Calculated properties

1. Pd<sub>3</sub>Na<sub>2</sub> in Immm, No. 71: PBEsol cell volume 200.7 Å³, number of formula units Z 2, volume per atom 20.07 Å³
2. NbRbN<sub>2</sub> in R-3m, No. 166: PBE cell volume (hexagonal axes) 177.5 Å³, number of atoms in the cell 12